As2O5(100) (P2_12_12_1)/Ca4P2O(110) (I4/mmm)
functional: r2SCAN+rVV10 with HSE06 band edges
VBM of As2O5 relative to Ca4P2O: -3.66 eV
CBM of As2O5 relative to Ca4P2O: -1.91 eV

SiO2(100) (P4_12_12)/SrAs(10-10) (P-62m)
functional: r2SCAN+rVV10 with HSE06 band edges
VBM of SiO2 relative to SrAs: -4.20 eV
CBM of SiO2 relative to SrAs: 2.78 eV

I4/mmm Rb2HgO2(001) on Pn-3m Cu2O(110)
functional: r2SCAN+rVV10 with HSE06 band edges
VBM of Rb2HgO2 relative to Cu2O: -2.16 eV
CBM of Rb2HgO2 relative to Cu2O: -0.717 eV

I-42d CuGaTe2(110) on Cmcm AgCuS(010)
functional: r2SCAN+rVV10 with HSE06 band edges
VBM of CuGaTe2 relative to AgCuS: 0.340 eV
CBM of CuGaTe2 relative to AgCuS: 0.411 eV

VFeSb(100) (F-43m)/FeAs2(101) (Pnnm)
functional: r2SCAN+rVV10 with HSE06 band edges
VBM of VFeSb relative to FeAs2: -0.25 eV
CBM of VFeSb relative to FeAs2: -0.13 eV

SnO2(101) (P4_2/mnm)/BaSb2O6(11-20) (P-31m)
functional: r2SCAN+rVV10 with HSE06 band edges
VBM of SnO2 relative to BaSb2O6: 1.14 eV
CBM of SnO2 relative to BaSb2O6: -0.88 eV

C2/c CaAl4O7(100) on I-42d AgAlSe2(110)
functional: r2SCAN+rVV10 with HSE06 band edges
VBM of CaAl4O7 relative to AgAlSe2: -1.57 eV
CBM of CaAl4O7 relative to AgAlSe2: 1.99 eV

InGaP2(001) (P-4m2) [zincblende (100)]/GaP(100) (F-43m), fit 2
functional: r2SCAN+rVV10
remark: not checked against measurements
VBM of InGaP2 relative to GaP: 0.13 eV
CBM of InGaP2 relative to GaP: -0.26 eV

GeTe(100) (Fm-3m)/MoTe2(0001) (P6_3/mmc)
functional: r2SCAN+rVV10 with HSE06 band edges
VBM of GeTe relative to MoTe2: 0.774 eV
CBM of GeTe relative to MoTe2: -0.153 eV

Ag2BaGeS4(001) (I-42m)/HfO2(11-1) (P2_1/c)
functional: r2SCAN+rVV10 with HSE06 band edges
VBM of Ag2BaGeS4 relative to HfO2: 2.60 eV
CBM of Ag2BaGeS4 relative to HfO2: -1.44 eV

ZnTe(110) (F-43m)/Ge3N4(10-10) (P31c)
functional: r2SCAN+rVV10 with HSE06 band edges
VBM of ZnTe relative to Ge3N4: 2.00 eV
CBM of ZnTe relative to Ge3N4: 0.214 eV

Mg3Nb6O11(01-12) (P-3m1)/InGaSb2(001) (P-4m2) [zincblende (100)]
functional: r2SCAN+rVV10 with HSE06 band edges
VBM of Mg3Nb6O11 relative to InGaSb2: -0.63 eV
CBM of Mg3Nb6O11 relative to InGaSb2: 0.44 eV

Fddd Sc2Se3(001) on F-43m TaRuSb(110)
functional: r2SCAN+rVV10 with HSE06 band edges
VBM of Sc2Se3 relative to TaRuSb: -0.44 eV
CBM of Sc2Se3 relative to TaRuSb: -0.44 eV

I4/mmm Ca2ZnN2(001) on R-3 MgTiO3(10-14)
functional: r2SCAN+rVV10 with HSE06 band edges
VBM of Ca2ZnN2 relative to MgTiO3: 4.29 eV
CBM of Ca2ZnN2 relative to MgTiO3: 0.622 eV

GaN(100) (F-43m)/AcOBr(001) (P4/nmm)
functional: r2SCAN+rVV10 with HSE06 band edges
VBM of GaN relative to AcOBr: -0.09 eV
CBM of GaN relative to AcOBr: -2.27 eV

P-4m2 AlInAs2(001) [zincblende (100)] on F-43m CdS(100), fit 2
functional: r2SCAN+rVV10 with HSE06 band edges
remark: not checked against measurements
VBM of AlInAs2 relative to CdS: 1.02 eV
CBM of AlInAs2 relative to CdS: 0.31 eV

Zn2SnO4(001) (Imma) [spinel (100)]/CaPtO3(011) (Cmcm)
functional: r2SCAN+rVV10 with HSE06 band edges
VBM of Zn2SnO4 relative to CaPtO3: -0.67 eV
CBM of Zn2SnO4 relative to CaPtO3: -0.96 eV

P-3m1 La2O2Se(01-11) on P-4m2 AlInP2(001) [zincblende (100)]
functional: r2SCAN+rVV10 with HSE06 band edges
VBM of La2O2Se relative to AlInP2: -0.73 eV
CBM of La2O2Se relative to AlInP2: 0.34 eV

P-3m1 CaCd2Sb2(0001) on P3221 SiO2(10-10)
functional: r2SCAN+rVV10 with HSE06 band edges
VBM of CaCd2Sb2 relative to SiO2: 3.61 eV
CBM of CaCd2Sb2 relative to SiO2: -3.67 eV

Pb2ZrTiO6(110) (I4mm) [perovskite (100)]/SrMg2Sb2(0001) (P-3m1)
functional: r2SCAN+rVV10 with HSE06 band edges
VBM of Pb2ZrTiO6 relative to SrMg2Sb2: -2.76 eV

CsAu(100) (Pm-3m)/BaSnO3(100) (Pm-3m), fit 2
functional: r2SCAN+rVV10 with HSE06 band edges
VBM of CsAu relative to BaSnO3: 2.80 eV
CBM of CsAu relative to BaSnO3: 1.29 eV

MnTiO3(01-12) (R-3)/MgAs4(100) (P4_12_12)
functional: r2SCAN+rVV10 with HSE06 band edges
VBM of MnTiO3 relative to MgAs4: -1.75 eV
CBM of MnTiO3 relative to MgAs4: 0.201 eV

Pa-3 SrN2O6(100) on F-43m GaAs(100)
functional: r2SCAN+rVV10 with HSE06 band edges
VBM of SrN2O6 relative to GaAs: -4.58 eV
CBM of SrN2O6 relative to GaAs: -0.107 eV

R3c ZnSnO3(11-20) on F-43m GaN(110)
functional: r2SCAN+rVV10 with HSE06 band edges
VBM of ZnSnO3 relative to GaN: -1.03 eV
CBM of ZnSnO3 relative to GaN: -0.89 eV